{"formula": "tetragonal In2AlBN4", "sg": "I-4", "case": "+1% uniaxial strain parallel to [110]", "xc": "PBEsol on HSE06 bands + spin-orbit coupling", "direction-averaged μe at room temperature [cm² V⁻¹ s⁻¹]": 575.2, "longitudinal electron mobility (parallel to stress, 300 K) [cm² V⁻¹ s⁻¹]": 641.4, "average electron mobility perpendicular to the stress at room temperature [cm² V⁻¹ s⁻¹]": 542.2, "directionally averaged hole mobility at room temperature [cm² V⁻¹ s⁻¹]": 42.41, "hole mobility along the stress direction at room temperature [cm² V⁻¹ s⁻¹]": 47.21, "mean hole mobility transverse to the applied stress at room temperature [cm² V⁻¹ s⁻¹]": 40.01}
{"formula": "Sc2GaAlN4", "sg": "I-4", "case": "+2.4% biaxial strain in the (001) plane", "xc": "PBEsol on HSE06 bands + spin-orbit coupling", "direction-averaged μe at room temperature [cm² V⁻¹ s⁻¹]": 38.26, "300 K electron mobility averaged within the strain plane [cm² V⁻¹ s⁻¹]": 39.65, "μe at room temperature (⊥ strained plane) [cm² V⁻¹ s⁻¹]": 35.47}